Crystal; Space group; Method; Donor level depth E_C − E_D (hydrogenic model) [meV]; a_B* of a hydrogen-like donor [Å]; Effective static dielectric constant seen by a point charge
ScSb2O4Cl; P4/mmm, #123; r2SCAN; 4.42; 49.7; 33.0